Compound	Space group	Theory	Maximum clamped Pockels coefficient r^S [pm/V]	Maximum n³r (clamped) [pm/V]	Clamped (n³r/ε)_max with ε along the field [pm/V]
Ba(SH)Br	P6_3mc	at 0 K, r²SCAN+rVV10	2.17	12.7	1.96